compound  space group  case  theory  result
trigonal Ga2AlP3  No. 156  (0001) in-plane biaxial strain of -1%  GGA-PBEsol  energy relative to the unstrained cell 2.695 meV/atom; mean in-plane stress, positive in tension -2.026 GPa
tetragonal SrC2  -  -2% [110] uniaxial strain  GGA-PBEsol  energy relative to the unstrained cell 2.642 meV/atom; uniaxial stress, positive in tension -2.205 GPa